{"compound": "W₂GeSi₃", "space_group": "Aem2", "method": "DFT-PBE", "conventional cell volume [Å³]": 341.0, "number of formula units Z": 4, "volume per atom [Å³]": 14.21}
{"compound": "Ba₂PdSn₆", "space_group": "P3̄m1", "method": "DFT (r2SCAN)", "conventional cell volume [Å³]": 263.1, "number of atoms in the cell": 9, "volume per atom [Å³]": 29.23}
{"compound": "Lu₄FeZn₃", "space_group": "P4/mmm", "method": "HSEsol", "conventional cell volume [Å³]": 157.6, "number of atoms in the cell": 8}
{"compound": "WIrO₄", "space_group": "P6̄m2", "method": "PBE+D3(BJ)", "conventional cell volume [Å³]": 71.44, "number of atoms in the cell": 6}
{"compound": "Cs₂Mg₂Si₂O₇", "space_group": "P3̄1m", "method": "MACE-MPA-0 (machine-learned potential)", "conventional cell volume (Z = 1) [Å³]": 171.4, "volume per atom [Å³]": 13.19}
{"compound": "Co₂Si₅", "space_group": "P4/mmm", "method": "MACE-MPA-0 (machine-learned potential)", "conventional cell volume [Å³]": 182.3, "number of atoms in the cell": 14}
{"compound": "PdPbCl6", "space_group": "R-3m", "method": "DFT-PBEsol", "conventional cell volume (hexagonal axes) [Å³]": 679.6, "number of atoms in the cell": 24, "volume per atom [Å³]": 28.32}
{"compound": "Th₁₀Bi₇", "space_group": "P3̄1m", "method": "r2SCAN+rVV10", "conventional cell volume (17 atoms) [Å³]": 530.6}